1. TiAu3Zn2 (P4/mmm): DFT (r2SCAN) ΔE_hull 18 meV/atom, atomization energy per atom 3.31 eV per atom, electronic density of states at the Fermi level N(E_F) 0.44 per eV per atom, band value of the electronic specific heat coefficient 6.18 mJ/(mol K²), mass per unit volume 13.23 g/cm3, heat of formation with spin-orbit effects included -0.341 eV per atom
2. ZrCu2Al5 (I4/mmm): DFT (r2SCAN) ΔE_hull 19 meV/atom, atomization energy per atom 4.30 eV per atom, electronic density of states at the Fermi level N(E_F) 0.24 per eV per atom, band value of the electronic specific heat coefficient 4.48 mJ/(mol K²), mass per unit volume 4.88 g/cm3
3. MgCu2In2 (Pmmn): DFT (r2SCAN) ΔE_hull 10 meV/atom, atomization energy per atom 2.97 eV per atom, electronic density of states at the Fermi level N(E_F) 0.28 per eV per atom, band value of the electronic specific heat coefficient 3.25 mJ/(mol K²), mass per unit volume 6.89 g/cm3
4. La2Rh2Ag (Immm): DFT (r2SCAN) ΔE_hull 40 meV/atom, atomization energy per atom 4.94 eV per atom, electronic density of states at the Fermi level N(E_F) 0.63 per eV per atom, band value of the electronic specific heat coefficient 7.40 mJ/(mol K²), mass per unit volume 8.75 g/cm3
5. Sc3MgS (Pm-3m): DFT (r2SCAN) ΔE_hull 74 meV/atom, atomization energy per atom 4.14 eV per atom, electronic density of states at the Fermi level N(E_F) 0.59 per eV per atom, band value of the electronic specific heat coefficient 6.90 mJ/(mol K²), mass per unit volume 2.75 g/cm3
6. LaCoSi (P4/nmm): r2SCAN+rVV10 ΔE_hull 0.0 meV/atom, atomization energy per atom 5.32 eV per atom, electronic density of states at the Fermi level N(E_F) 0.29 per eV per atom, band value of the electronic specific heat coefficient 2.07 mJ/(mol K²), mass per unit volume 6.35 g/cm3
7. Ba2CaBiO6 (R-3): DFT (r2SCAN) ΔE_hull 69 meV/atom, atomization energy per atom 4.80 eV per atom, electronic density of states at the Fermi level N(E_F) 0.60 per eV per atom, band value of the electronic specific heat coefficient 14.0 mJ/(mol K²), mass per unit volume 6.36 g/cm3, heat of formation with spin-orbit effects included -2.201 eV per atom
8. CoTi3S6 (P-31c): DFT (r2SCAN) ΔE_hull 0.0 meV/atom, atomization energy per atom 5.06 eV per atom, electronic density of states at the Fermi level N(E_F) 0.38 per eV per atom, band value of the electronic specific heat coefficient 9.0 mJ/(mol K²), mass per unit volume 3.82 g/cm3; vs lab value: Co0.3333TiS2 (alloy): Sommerfeld coefficient = 30 mJ/(mol K²)
9. Fe2RhCu (P4/mmm): DFT (r2SCAN) ΔE_hull 104 meV/atom, atomization energy per atom 4.71 eV per atom, electronic density of states at the Fermi level N(E_F) 0.58 per eV per atom, band value of the electronic specific heat coefficient 5.52 mJ/(mol K²), mass per unit volume 9.21 g/cm3
10. Ag9Au2Sn (P4/mmm): DFT (r2SCAN) ΔE_hull 24 meV/atom, atomization energy per atom 3.02 eV per atom, electronic density of states at the Fermi level N(E_F) 0.28 per eV per atom, band value of the electronic specific heat coefficient 7.8 mJ/(mol K²), mass per unit volume 11.52 g/cm3, heat of formation with spin-orbit effects included -0.019 eV per atom
11. CaMg4Zn2 (R-3m): DFT (r2SCAN) ΔE_hull 50 meV/atom, atomization energy per atom 1.79 eV per atom, electronic density of states at the Fermi level N(E_F) 0.47 per eV per atom, band value of the electronic specific heat coefficient 7.77 mJ/(mol K²), mass per unit volume 2.85 g/cm3
12. CrMnAs2 (Pnnm): DFT (r2SCAN) ΔE_hull 0.0 meV/atom, atomization energy per atom 3.55 eV per atom, electronic density of states at the Fermi level N(E_F) 0.34 per eV per atom, band value of the electronic specific heat coefficient 3.20 mJ/(mol K²), mass per unit volume 6.22 g/cm3
13. Ca5InAl2 (I4/mcm): DFT (r2SCAN) ΔE_hull 25 meV/atom, atomization energy per atom 2.82 eV per atom, electronic density of states at the Fermi level N(E_F) 0.56 per eV per atom, band value of the electronic specific heat coefficient 10.56 mJ/(mol K²), mass per unit volume 2.42 g/cm3
14. BaPt2Si2 (C2/m): DFT (r2SCAN) ΔE_hull 101 meV/atom, atomization energy per atom 5.48 eV per atom, electronic density of states at the Fermi level N(E_F) 0.28 per eV per atom, band value of the electronic specific heat coefficient 3.25 mJ/(mol K²), mass per unit volume 8.63 g/cm3, heat of formation with spin-orbit effects included -0.913 eV per atom
15. ScAuIn2 (I4/mmm): DFT (r2SCAN) ΔE_hull 41 meV/atom, atomization energy per atom 3.60 eV per atom, electronic density of states at the Fermi level N(E_F) 0.33 per eV per atom, band value of the electronic specific heat coefficient 3.08 mJ/(mol K²), mass per unit volume 9.32 g/cm3, heat of formation with spin-orbit effects included -0.545 eV per atom
16. Lu3Ru2Hg (P4/mmm): DFT (r2SCAN) ΔE_hull 0.0 meV/atom, atomization energy per atom 4.89 eV per atom, electronic density of states at the Fermi level N(E_F) 0.55 per eV per atom, band value of the electronic specific heat coefficient 7.80 mJ/(mol K²), mass per unit volume 12.82 g/cm3, heat of formation with spin-orbit effects included -0.574 eV per atom